Te4S [P3221], temperature: 300 by r²SCAN+rVV10 -> LTC in the direction of easiest heat flow at room temperature from the phonon Boltzmann equation at the r2SCAN level 1.71 W/m·K, isotropic average of the lattice thermal conductivity tensor at room temperature without isotopic disorder (phonon Boltzmann equation, r2SCAN meta-GGA) 1.13 W/m·K, four-phonon contribution to the total scattering rate of heat-carrying phonons at room temperature (BTE, r2SCAN) 7.1 %, phonon mean free path at 50% cumulative lattice thermal conductivity at room temperature (BTE, r2SCAN) 22.9 nm, κ_lat along the a axis at room temperature from the phonon Boltzmann equation in r2SCAN 0.83 W/m·K, κph(300 K) parallel to b from the Peierls–Boltzmann equation at the r²SCAN level 0.83 W/m·K
BeCdP4Sn2 [I-4, #82] by r²SCAN -> LTC in the direction of easiest heat flow at room temperature from the phonon Boltzmann equation at the r2SCAN level 18.64 W/m·K
CdDyKTe3 [Cmcm, #63] by r²SCAN+rVV10 -> LTC in the direction of easiest heat flow at room temperature from the phonon Boltzmann equation at the r2SCAN level 1.49 W/m·K
MgP2 [Pna21, #33] by r²SCAN -> LTC in the direction of easiest heat flow at room temperature from the phonon Boltzmann equation at the r2SCAN level 14.98 W/m·K
zircon-type O4PSc by r²SCAN -> LTC in the direction of easiest heat flow at room temperature from the phonon Boltzmann equation at the r2SCAN level 21.86 W/m·K
CuIn5Se8 [P-42m] by r²SCAN -> LTC in the direction of easiest heat flow at room temperature from the phonon Boltzmann equation at the r2SCAN level 3.73 W/m·K
AsCdP [I212121, #24], temperature: 300 by r²SCAN -> LTC in the direction of easiest heat flow at room temperature from the phonon Boltzmann equation at the r2SCAN level 5.58 W/m·K, isotropic average of the lattice thermal conductivity tensor at room temperature without isotopic disorder (phonon Boltzmann equation, r2SCAN meta-GGA) 4.26 W/m·K, four-phonon contribution to the total scattering rate of heat-carrying phonons at room temperature (BTE, r2SCAN) 7.6 %, phonon mean free path at 50% cumulative lattice thermal conductivity at room temperature (BTE, r2SCAN) 71.0 nm, κ_lat along the a axis at room temperature from the phonon Boltzmann equation in r2SCAN 3.14 W/m·K, κph(300 K) parallel to b from the Peierls–Boltzmann equation at the r²SCAN level 3.94 W/m·K
SbScTe3 [R3m, #160], temperature: 300 by r²SCAN+rVV10 -> LTC in the direction of easiest heat flow at room temperature from the phonon Boltzmann equation at the r2SCAN level 3.58 W/m·K, isotropic average of the lattice thermal conductivity tensor at room temperature without isotopic disorder (phonon Boltzmann equation, r2SCAN meta-GGA) 2.83 W/m·K, four-phonon contribution to the total scattering rate of heat-carrying phonons at room temperature (BTE, r2SCAN) 7.9 %, phonon mean free path at 50% cumulative lattice thermal conductivity at room temperature (BTE, r2SCAN) 28.9 nm, κ_lat along the a axis at room temperature from the phonon Boltzmann equation in r2SCAN 3.58 W/m·K, κph(300 K) parallel to b from the Peierls–Boltzmann equation at the r²SCAN level 3.58 W/m·K
Te3Th [P21/m, #11] by r²SCAN+rVV10 -> LTC in the direction of easiest heat flow at room temperature from the phonon Boltzmann equation at the r2SCAN level 2.83 W/m·K
MgHgS2 [P-4m2] by r²SCAN+rVV10 -> LTC in the direction of easiest heat flow at room temperature from the phonon Boltzmann equation at the r2SCAN level 2.83 W/m·K
O4SnZr [Cmmm, #65], temperature: 300 by r²SCAN -> LTC in the direction of easiest heat flow at room temperature from the phonon Boltzmann equation at the r2SCAN level 39.34 W/m·K, isotropic average of the lattice thermal conductivity tensor at room temperature without isotopic disorder (phonon Boltzmann equation, r2SCAN meta-GGA) 30.32 W/m·K, four-phonon contribution to the total scattering rate of heat-carrying phonons at room temperature (BTE, r2SCAN) 4.0 %, phonon mean free path at 50% cumulative lattice thermal conductivity at room temperature (BTE, r2SCAN) 63.7 nm, κ_lat along the a axis at room temperature from the phonon Boltzmann equation in r2SCAN 25.37 W/m·K, κph(300 K) parallel to b from the Peierls–Boltzmann equation at the r²SCAN level 23.69 W/m·K
AlBBe [F-43m, #216], temperature: 300, grain: 1 by r²SCAN (remark: without scattering by electrons) -> LTC in the direction of easiest heat flow at room temperature from the phonon Boltzmann equation at the r2SCAN level 29.23 W/m·K, isotropic average of the lattice thermal conductivity tensor at room temperature without isotopic disorder (phonon Boltzmann equation, r2SCAN meta-GGA) 29.68 W/m·K, κ_lat along the a axis at room temperature from the phonon Boltzmann equation in r2SCAN 29.23 W/m·K, κph(300 K) parallel to b from the Peierls–Boltzmann equation at the r²SCAN level 29.23 W/m·K, lattice thermal conductivity κL in the c direction at room temperature from the phonon BTE with the r2SCAN functional 29.23 W/m·K
Hg2GaTe3Br [P21], temperature: 300 by r²SCAN+rVV10 -> LTC in the direction of easiest heat flow at room temperature from the phonon Boltzmann equation at the r2SCAN level 0.49 W/m·K, isotropic average of the lattice thermal conductivity tensor at room temperature without isotopic disorder (phonon Boltzmann equation, r2SCAN meta-GGA) 0.40 W/m·K, four-phonon contribution to the total scattering rate of heat-carrying phonons at room temperature (BTE, r2SCAN) 26.6 %, phonon mean free path at 50% cumulative lattice thermal conductivity at room temperature (BTE, r2SCAN) 24.1 nm, κ_lat along the a axis at room temperature from the phonon Boltzmann equation in r2SCAN 0.42 W/m·K, κph(300 K) parallel to b from the Peierls–Boltzmann equation at the r²SCAN level 0.36 W/m·K
IrO6Y3 [R-3, #148] by r²SCAN -> LTC in the direction of easiest heat flow at room temperature from the phonon Boltzmann equation at the r2SCAN level 9.50 W/m·K
AlBi4Cs4Ga [P21/m, #11], temperature: 300 by r²SCAN -> LTC in the direction of easiest heat flow at room temperature from the phonon Boltzmann equation at the r2SCAN level 0.41 W/m·K, isotropic average of the lattice thermal conductivity tensor at room temperature without isotopic disorder (phonon Boltzmann equation, r2SCAN meta-GGA) 0.32 W/m·K, four-phonon contribution to the total scattering rate of heat-carrying phonons at room temperature (BTE, r2SCAN) 12.9 %, phonon mean free path at 50% cumulative lattice thermal conductivity at room temperature (BTE, r2SCAN) 19.7 nm, κ_lat along the a axis at room temperature from the phonon Boltzmann equation in r2SCAN 0.24 W/m·K, κph(300 K) parallel to b from the Peierls–Boltzmann equation at the r²SCAN level 0.31 W/m·K
monoclinic double perovskite NbO6ScSr2 by r²SCAN -> LTC in the direction of easiest heat flow at room temperature from the phonon Boltzmann equation at the r2SCAN level 3.31 W/m·K